DFT results

orthorhombic RhPt2 (No. 71) by r²SCAN → T_ord (mean field) 752 K, Weiss temperature 643 K
hexagonal Sc6IrAs2 (No. 189) by r²SCAN → T_ord (mean field) 426 K, Weiss temperature 426 K, spin-wave bandwidth 306 meV
trigonal SrYIrO6 (No. 163) by r²SCAN → T_ord (mean field) 180 K, Weiss temperature 180 K, spin-wave bandwidth 64 meV
orthorhombic Ca2Cu3O5 (No. 65) by r²SCAN → T_ord (mean field) 462 K, Weiss temperature -306 K, spin-wave bandwidth 533 meV, maximum magnon velocity 200 km/s
orthorhombic BaSrCu2O4 (No. 38) by r²SCAN → T_ord (mean field) 474 K, Weiss temperature -359 K, spin-wave bandwidth 483 meV
C18H28CoF6O6 (P-1) by r²SCAN+rVV10 → T_ord (mean field) 0.59 K, Weiss temperature 0.59 K, spin-wave bandwidth 0.20 meV
SrAgMgF6 (P42nm) by r²SCAN → T_ord (mean field) 14 K, Weiss temperature -13 K, spin-wave bandwidth 7.5 meV, maximum magnon velocity 6.0 km/s
hexagonal Sc2Ga (No. 194) by r²SCAN → T_ord (mean field) 265 K, Weiss temperature 265 K, spin-wave bandwidth 290 meV
BaCrSe2F (P21/m) by r²SCAN → T_ord (mean field) 221 K, Weiss temperature 221 K, spin-wave bandwidth 59 meV
monoclinic RbGd(NH2)4 (No. 15) by r²SCAN → T_ord (mean field) 5.1 K, Weiss temperature -5.0 K
Na3AlF7 (P-1) by r²SCAN → T_ord (mean field) 0.85 K, Weiss temperature 0.85 K, spin-wave bandwidth 0.87 meV, Dsw 0.65 meV Å², micromagnetic exchange stiffness 0.00 pJ/m